Simulation summary

- Lu3Al (Pm-3m): PET-OMAD-S (machine-learned potential) shear modulus (Hill average) 42.55 GPa, Young's modulus (Hill average) 105.8 GPa, elastic constant C11 119.7 GPa, elastic constant C12 43.25 GPa, elastic constant C44 45.72 GPa, Poisson's ratio (Hill average) 0.243
- cubic La$_{6}$LuSe$_{8}$ (Fm$\bar{3}$m): PET-OMat-S (machine-learned potential) shear modulus (Hill average) 28.90 GPa, Young's modulus (Hill average) 74.35 GPa, elastic constant C11 138.8 GPa, elastic constant C12 17.56 GPa, elastic constant C44 16.71 GPa, Poisson's ratio (Hill average) 0.286
- monoclinic ordered Cd$_{0.4}$Hg$_{0.2}$Zn$_{0.4}$S (Cm): SevenNet-0 (machine-learned potential) shear modulus (Hill average) 18.79 GPa, Young's modulus (Hill average) 50.75 GPa, Poisson's ratio (Hill average) 0.350, longitudinal speed of sound in a polycrystal 4.043 km/s, transverse speed of sound in a polycrystal 1.941 km/s, elastic Debye temperature 225.7 K
- orthorhombic AgAlCu (Imma): PET-OMAD-S (machine-learned potential) shear modulus (Hill average) 55.18 GPa, Young's modulus (Hill average) 142.1 GPa, Poisson's ratio (Hill average) 0.287, longitudinal speed of sound in a polycrystal 4.910 km/s, transverse speed of sound in a polycrystal 2.683 km/s, elastic Debye temperature 366.8 K
- monoclinic gadolinium pyrogermanate (C2/m): PBEsol shear modulus (Hill average) 42.39 GPa, Young's modulus (Hill average) 113.9 GPa, largest spin moment on one atom 6.858 μB, Poisson's ratio (Hill average) 0.343, longitudinal speed of sound in a polycrystal 5.445 km/s, transverse speed of sound in a polycrystal 2.661 km/s
- In5As4Sb (I-4m2): r2SCAN shear modulus (Hill average) 26.91 GPa, Young's modulus (Hill average) 69.25 GPa, elastic constant C11 95.73 GPa, elastic constant C12 24.87 GPa, elastic constant C13 42.20 GPa, elastic constant C33 77.09 GPa
- monoclinic H$_{2}$K$_{2}$Se (C2/c): MACE-MPA-0 (machine-learned potential) shear modulus (Hill average) 4.80 GPa, Young's modulus (Hill average) 12.83 GPa, Poisson's ratio (Hill average) 0.335, longitudinal speed of sound in a polycrystal 3.017 km/s, transverse speed of sound in a polycrystal 1.502 km/s, elastic Debye temperature 172.0 K
- monoclinic FeP$_{2}$Ru (P2$_{1}$/m): PET-OMat-S (machine-learned potential) shear modulus (Hill average) 104.3 GPa, Young's modulus (Hill average) 266.8 GPa, Poisson's ratio (Hill average) 0.279, longitudinal speed of sound in a polycrystal 6.835 km/s, transverse speed of sound in a polycrystal 3.786 km/s, elastic Debye temperature 541.3 K
- tetragonal Cu$_{3}$Hg$_{2}$In$_{3}$Te$_{8}$ (P$\bar{4}$): PBEsol shear modulus (Hill average) 18.26 GPa, Young's modulus (Hill average) 48.65 GPa, elastic constant C11 63.17 GPa, elastic constant C12 41.07 GPa, elastic constant C13 40.70 GPa, elastic constant C33 63.77 GPa
- Co4NiAg3 (R-3m): PET-OMat-S (machine-learned potential) shear modulus (Hill average) 55.69 GPa, Young's modulus (Hill average) 147.6 GPa, elastic constant C11 235.8 GPa, elastic constant C12 107.4 GPa, elastic constant C13 84.52 GPa, elastic constant C33 244.3 GPa
- orthorhombic BaCaF$_{6}$Hg (Imm2): SevenNet-l3i5 (machine-learned potential) shear modulus (Hill average) 17.18 GPa, Young's modulus (Hill average) 48.13 GPa, Poisson's ratio (Hill average) 0.401, longitudinal speed of sound in a polycrystal 4.331 km/s, transverse speed of sound in a polycrystal 1.762 km/s, elastic Debye temperature 233.8 K
- monoclinic C$_{3}$Hf$_{6}$N (C2): PET-OMAD-S (machine-learned potential) shear modulus (Hill average) 112.2 GPa, Young's modulus (Hill average) 277.2 GPa, Poisson's ratio (Hill average) 0.235, longitudinal speed of sound in a polycrystal 5.015 km/s, transverse speed of sound in a polycrystal 2.952 km/s, elastic Debye temperature 399.9 K